First-principles data

Task: estimate the r²SCAN result for TaAlPt4 (F-43m).
Answer: cell volume 393.9 Å³, number of atoms in the cell 24 and volume per atom 16.41 Å³

Task: estimate the LDA result for In3As2Sb (P3m1).
Answer: volume of the conventional unit cell (Z = 1) 177.8 Å³

Task: estimate the r²SCAN result for NaRhSe2 (R-3m).
Answer: conventional cell volume (hexagonal axes) 244.2 Å³ and number of atoms in the cell 12

Q: What does r²SCAN give for Pt3Si (Pm-3m)?
A: The cell volume (Z = 3) is 193.4 Å³.

Task: estimate the GGA-PBEsol result for Y3AgIr2 (P-3m1).
Answer: cell volume V 121.8 Å³ and number of atoms in the cell 6

Q: What does rSCAN give for Hf3Zr3CoSb2 (P-62m)?
A: The cell volume (Z = 1) is 186.6 Å³.

Q: What does rVV10 give for CO2 (P42/mnm) (remark: doubtful: two programs disagree under rVV10)?
A: The cell volume is 83.75 Å³, the number of atoms in the cell is 6 and the volume per atom is 13.96 Å³.

Task: estimate the GGA-PBEsol result for YPtAg (Cmcm).
Answer: volume of the conventional unit cell 237.3 Å³, number of atoms in the cell 12 and volume per atom 19.78 Å³

Task: estimate the GGA-PBEsol result for GeSe (Pnma).
Answer: unit-cell volume 173.4 Å³, number of atoms in the cell 8 and volume per atom 21.67 Å³

Task: estimate the r²SCAN result for Sc3CoIn3Ge2 (P-62m).
Answer: volume of the unit cell 172.9 Å³, number of formula units Z 1 and volume per atom 19.21 Å³

Q: What does HSE give for La4RuZn3 (Pmm2)?
A: The unit-cell volume (8 atoms) is 214.2 Å³.

Q: What does r²SCAN+rVV10 give for MgAuScS3 (R3m)?
A: The unit cell volume (hexagonal axes) is 380.2 Å³ and the number of atoms in the cell is 18.

Task: estimate the AM05 result for PtCu2 (P-3m1).
Answer: unit-cell volume (Z = 1) 38.20 Å³

Task: estimate the r²SCAN+rVV10 result for Zn2Ga2S5 (P63/mmc).
Answer: unit cell volume (18 atoms) 347.0 Å³

Q: What does rev-vdW-DF2 give for AsGe2BiSe5 (P3m1)?
A: The unit cell volume (9 atoms) is 223.1 Å³.

Task: estimate the r²SCAN+D3(BJ) result for HfZr2PtSe8 (C2/m).
Answer: unit-cell volume (48 atoms) 1176 Å³

Task: estimate the HSE result for GeSiS3 (P21/c).
Answer: volume of the conventional unit cell (20 atoms) 524.6 Å³

Q: What does optB86b-vdW give for B2 caesium bromide?
A: The cell volume is 77.70 Å³ and the number of atoms in the cell is 2.

Task: estimate the r²SCAN+rVV10 result for Ag2CdSnTe2Se2 (C2).
Answer: volume of the unit cell 484.6 Å³ and number of atoms in the cell 16

Task: estimate the PET-MAD-S 1.6 (machine-learned potential) result for Ni3Sn4 (C2/m).
Answer: volume of the conventional unit cell 247.9 Å³ and number of atoms in the cell 14

Q: What does r²SCAN give for K3PtO4 (Pnnm)?
A: The unit cell volume (Z = 2) is 313.9 Å³.

Task: estimate the LDA result for ordered In0.8Ga0.2As0.4Sb0.6 (R3m).
Answer: unit cell volume (hexagonal axes) 910.0 Å³ and number of atoms in the cell 30

Task: estimate the r²SCAN+U result for Ba3InPu2O9 (P1).
Answer: unit cell volume 242.2 Å³, number of formula units Z 1 and volume per atom 16.15 Å³

Q: What does GGA-PBEsol give for Li2MgI4 (Cmmm)?
A: The volume of the conventional unit cell (14 atoms) is 413.4 Å³.